Simulation summary

We ran DFT-r2SCAN on triclinic Tm4Zr3O12 [P-1] and found that its effective electron mass at 13° to the [011] direction is 1.3 mₑ, its effective electron mass at 17° to the [1−11] direction is 1.6 mₑ and its m_e* at 18° from a is 6.0 mₑ.